Calculated properties

DFT-r2SCAN gives RbNa2RhH6 [P-3m1] a main component Vzz of the EFG tensor at Rb of -17.1 ×10²¹ V/m², an EFG asymmetry parameter η at the Rb site of 0.00, an absolute value of eQV_zz/h at the rubidium nucleus of 55.0 MHz, a highest nuclear quadrupole resonance frequency of rubidium of 27.5 MHz, a main component Vzz of the EFG tensor at Na of 1.54 ×10²¹ V/m² and an EFG asymmetry parameter η at the Na site of 0.00.

r2SCAN+rVV10 predicts that In3SnI5 [C2/c] has a main component Vzz of the EFG tensor at Sn of -1.74 ×10²¹ V/m² and an EFG asymmetry parameter η at the Sn site of 0.81.

r2SCAN+rVV10 predicts that KHgNbBr6 [P-31c] has a main component Vzz of the EFG tensor at K of 0.84 ×10²¹ V/m², an EFG asymmetry parameter η at the K site of 0.00, an absolute value of eQV_zz/h at the potassium nucleus of 1.22 MHz, a highest nuclear quadrupole resonance frequency of potassium of 0.612 MHz, a main component Vzz of the EFG tensor at Nb of 1.51 ×10²¹ V/m² and an EFG asymmetry parameter η at the Nb site of 0.00.

r2SCAN+rVV10 predicts that C16H11NO [P-1, triclinic] has a main component Vzz of the EFG tensor at O of 16.1 ×10²¹ V/m², an EFG asymmetry parameter η at the O site of 1, an absolute value of eQV_zz/h at the oxygen nucleus of 9.96 MHz, a highest nuclear quadrupole resonance frequency of oxygen of 2.64 MHz, a main component Vzz of the EFG tensor at N of -8.78 ×10²¹ V/m² and an EFG asymmetry parameter η at the N site of 0.18.